Simulation summary

r2SCAN+SOC predicts that OsSbSe (P2_1/c) (remark: The undoped crystal's own electrons and holes change the coefficient by 10 μV/K or more up to 10¹⁸ per cm³ at 900 K, and the second set's often at heavier doping and lower temperature too. Those values hang on the gap, and on giving electrons and holes the same relaxation time. r2SCAN usually makes a gap too narrow. HSE06 gives these bands a gap of 1.63 eV) has a relaxation-time-normalized electrical conductivity of the undoped crystal along its most conductive axis at 600 K of 0.00029 ×10¹⁸ per Ω m s, a relaxation-time-normalized electrical conductivity of the undoped crystal along its most conductive axis at 900 K of 0.021 ×10¹⁸ per Ω m s, an intrinsic conductivity per relaxation time σ/τ at 600 K along the second most conductive axis of 0.00026 ×10¹⁸ per Ω m s, an intrinsic conductivity per relaxation time σ/τ at 900 K along the second most conductive axis of 0.018 ×10¹⁸ per Ω m s, a relaxation-time-normalized conductivity at 600 K (undoped, third-highest principal value) of 0.00015 ×10¹⁸ per Ω m s and a relaxation-time-normalized conductivity at 900 K (undoped, third-highest principal value) of 0.010 ×10¹⁸ per Ω m s.
r2SCAN gives LaNbO (P4/nmm) a D_calc of 7.84 g/cc, a ΔE vs. competing phases of 69 meV/atom, an atomisation energy per atom of 6.38 eV per atom and a D(EF) of 0.76 per eV per atom.